r²SCAN+rVV10 predicts that Cu3SeI in P1, #1 has a valence-band density-of-states effective mass of 1.2 m_e, a hole effective density of states (Nv) at 300 K of 3.2e+19 cm⁻³ and an energy separation between the two highest valence bands of 0.46 eV.
r²SCAN+rVV10 predicts that NbKH2Cl8 in P-1, #2 has a valence-band density-of-states effective mass of 11 m_e, a hole effective density of states (Nv) at 300 K of 9e+20 cm⁻³ and an energy separation between the two highest valence bands of 0.00 eV.
r²SCAN+rVV10 predicts that AlNaGeSe3 in P2_1/m, #11 has a valence-band density-of-states effective mass of 3.1 m_e, a hole effective density of states (Nv) at 300 K of 1.3e+20 cm⁻³ and an energy separation between the two highest valence bands of 0.43 eV.
r²SCAN+rVV10 predicts that Re2Sb4O13 in P-1, #2 has a valence-band density-of-states effective mass of 2.6 m_e, a hole effective density of states (Nv) at 300 K of 1e+20 cm⁻³ and an energy separation between the two highest valence bands of 0.17 eV.
r²SCAN+rVV10 gives LiHI in Immm a valence-band density-of-states effective mass of 4.2 m_e, a hole effective density of states (Nv) at 300 K of 2.2e+20 cm⁻³ and an energy separation between the two highest valence bands of 0.25 eV.
r²SCAN+rVV10 gives Au2CaGeSe2S2 in C2, #5 a valence-band density-of-states effective mass of 0.77 m_e, a hole effective density of states (Nv) at 300 K of 1.7e+19 cm⁻³ and an energy separation between the two highest valence bands of 0.67 eV.
r²SCAN+rVV10 gives Sb3AsS6 in Cmc2_1, #36 a valence-band density-of-states effective mass of 2.9 m_e, a hole effective density of states (Nv) at 300 K of 1.2e+20 cm⁻³ and an energy separation between the two highest valence bands of 0.00 eV.